Computed values

Ba<sub>2</sub>GeF<sub>8</sub> [C2/m] by GW (G0W0@PBEsol) -> computed minimum direct energy gap 9.121 eV
gold aluminum selenide (AuAlSe<sub>2</sub>) [I-42m] by r2SCAN + SOC -> spin splitting ΔE<sub>VB</sub> 110 meV, CB spin splitting 170 meV, conduction-band spin-splitting coefficient α 0.83 eV Å
Pd2B [Pnnm] by r2SCAN -> reflectance at a wavelength of 450 nm 44 %, reflectance at a wavelength of 550 nm 42 %, reflectance at a wavelength of 633 nm 39 %, reflectance at a wavelength of 650 nm 41 %
lanthanum aluminum oxide (LaAl<sub>12</sub>O<sub>19</sub>) [P6<sub>3</sub>mc], (0001) surface, outermost layer LaO<sub>3</sub>, subsurface Al and, on the other side, outermost layer Al, subsurface 4 O, 3 Al and O by r2SCAN -> γ<sub>avg</sub> 0.59 J/m^2, average tensile surface stress (τ<sub>11</sub> + τ<sub>22</sub>)/2 0.6 N/m
thallium cerium indium chloride (TlCeIn<sub>2</sub>Cl<sub>6</sub>) [R3] by r2SCAN+U shifted to the HSE06 gap -> long-wavelength refractive index 1.80, electronic dielectric constant 3.22, n(589 nm) 1.83, long-wavelength Δn 0.014, birefringence value (Δn) at λ = 589 nm 0.015, Abbe's number 33
Y<sub>5</sub>CuAg<sub>4</sub> intermetallic [P4/mmm] by r2SCAN -> interband imaginary permittivity ε″ at 3 eV 5.6, interband imaginary permittivity ε″ at 5 eV 6.0
Ta<sub>5</sub>Ge<sub>2</sub>As [I4/mcm] by r2SCAN+rVV10 -> charge-current spin polarization P<sub>j</sub> (majority spin positive) 0.00 %, rms Fermi velocity 5.71 10⁵ m/s, ω<sub>p</sub>,min over all directions 4.80 eV, ρλ product 12.6 10⁻¹⁶ Ω m², ρ<sub>0λ</sub> along the optimal transport axis 12.4 10⁻¹⁶ Ω m², resistivity–mean free path product along the least favorable axis 13.0 10⁻¹⁶ Ω m²
Ti2Pd2SiGe [P21/m], 2 + 2 superlattice by PBEsol -> formation energy -0.9 eV/atom
ZrTeSe<sub>4</sub> [P2/m], at 300 K by r2SCAN+rVV10 -> median heat-carrier speed in the most thermally conductive direction 2.1 km/s, κ-weighted median phonon lifetime for transport along the most conductive direction 12 ps
Sr2Ca6La [P-6m2] by r2SCAN -> g(E<sub>F</sub>) 0.67 per eV per atom
film of cubic Pt(100) on tetragonal Zr<sub>3</sub>Ge(100) by r2SCAN+rVV10 -> work of separation per unit area 5.53 J/m^2, minimum interfacial distance 2.49 angstrom, V<sub>CPD</sub> 2.27 eV
InCrO4F [C2/m], (001) surface, ending in F over InO2, from the bulk band edges by HSE06 -> surface IP 10.4 eV
cadmium indium neptunium chloride (CdIn<sub>2</sub>NpCl<sub>8</sub>) [P2/m] by r2SCAN+U -> energy above hull (E<sub>hull</sub>) 142 meV per atom, density 3.73 g/cm3
ordered Pt<sub>3</sub>Si<sub>0.5</sub>Ge<sub>0.5</sub> [Cm] by MS-PBEl (remark: doubtful: it includes the strain energy of another functional's geometry) -> excess enthalpy over a mechanical mixture of C2/m Pt<sub>3</sub>Si and C2/m Pt<sub>3</sub>Ge 4.286 meV per atom
C24H34N2O2Si2 [P-1] by r2SCAN+rVV10 -> stiffness matrix element C<sub>11</sub> 16.4 GPa, stiffness matrix element C<sub>12</sub> 8.3 GPa, stiffness matrix element C<sub>13</sub> 8.8 GPa, stiffness matrix element C<sub>22</sub> 20.3 GPa, stiffness matrix element C<sub>23</sub> 9.1 GPa, stiffness matrix element C<sub>33</sub> 15.5 GPa
V<sub>13</sub>Mn<sub>2</sub> intermetallic [P-1] by r2SCAN -> magnetization M 0.2 μB per atom
SrP [P-62m], holes by r2SCAN + SOC (remark: The undoped crystal's own electrons and holes change the coefficient by 10 μV/K or more up to 10¹⁹ per cm³ at 900 K, and the second set's often at heavier doping and lower temperature too. Those values hang on the gap, and on giving electrons and holes the same relaxation time. r2SCAN usually makes a gap too narrow. HSE06 gives these bands a gap of 1.12 eV) -> maximum power factor divided by relaxation time at 300 K 6.4 ×10¹⁰ W/(m K² s), maximum power factor divided by relaxation time at 600 K 17 ×10¹⁰ W/(m K² s), maximum power factor divided by relaxation time at 900 K 25 ×10¹⁰ W/(m K² s)
iron cobalt arsenide (FeCoAs) [P-62m] by r2SCAN -> Fe phonon band center 162 1/cm, Co phonon band center 208 1/cm, As phonon band center 203 1/cm
calcium yttrium zirconium nitride (CaY<sub>3</sub>Zr<sub>2</sub>N<sub>6</sub>) [C2/m] by r2SCAN -> magnitude of the Zr quadrupole coupling constant 16.6 MHz, highest zero-field quadrupole resonance frequency of the Zr nuclei 4.85 MHz
C14H16Cu2I2N2S [P-1] by r2SCAN+rVV10 -> energy above hull (E<sub>hull</sub>) 172 meV per atom, cohesive energy of the solid 4.65 eV/atom, density 2.38 g/cm3, formation energy with SOC -0.077 eV/atom
barium niobium oxide (BaNb<sub>8</sub>O<sub>14</sub>) [Pbam], barium–niobium anti-site defect pair, charge: 0 by r2SCAN (remark: ends as another defect, in which an exchanged atom lies far from the site that it was given) -> formation energy of a pair of neighbouring anti-site defects 6.28 eV
pyrochlore Y2Hf2O7 [Fd-3m], electrons by HSE06 + SOC -> Seebeck coefficient S at T = 600 K and doping concentration 1e+18 cm⁻³ -528 μV/K, Seebeck coefficient S at T = 600 K and doping concentration 1e+19 cm⁻³ -332 μV/K, Seebeck coefficient S at T = 600 K and doping concentration 1e+20 cm⁻³ -152 μV/K, Seebeck coefficient S at T = 600 K and doping concentration 1e+21 cm⁻³ -42 μV/K
Sc<sub>2</sub>(SeO<sub>3</sub>)<sub>2</sub>(SeO<sub>4</sub>) [P2<sub>1</sub>/c], at 300 K by r2SCAN -> κ<sub>L</sub> 0.93 W m⁻¹ K⁻¹, phonon thermal conductivity of the isotopically pure crystal 0.93 W m⁻¹ K⁻¹, lattice thermal diffusivity (D<sub>lat</sub>) 0.45 mm²/s, volumetric heat capacity at constant volume 2.07 MJ/(m³ K)
hafnium zirconium titanium nitride (HfZrTi<sub>4</sub>N<sub>6</sub>) [P3m1], neutral Ti monovacancy (site 3 of 4), 48-atom cell, from the pure elements by HSE06 (remark: doubtful: it includes the strain energy of another functional's geometry) -> formation energy E<sub>f</sub> 3.1 eV